MgVSi2O6 (space group C2/c), at 300 K | r2SCAN+U | grain-interior phonon thermal conductivity parallel to a at 100 nm grain size 5.5 W/m·K | lattice thermal conductivity κL of an individual 100 nm crystallite along the b axis 4.7 W/m·K | lattice thermal conductivity κL of an individual 100 nm crystallite along the c axis 8.7 W/m·K
Ga2O(PO4) (space group P-1, #2), 300 K | r2SCAN meta-GGA | grain-interior phonon thermal conductivity parallel to a at 100 nm grain size 2.7 W/m·K | lattice thermal conductivity κL of an individual 100 nm crystallite along the b axis 1.8 W/m·K | lattice thermal conductivity κL of an individual 100 nm crystallite along the c axis 2.4 W/m·K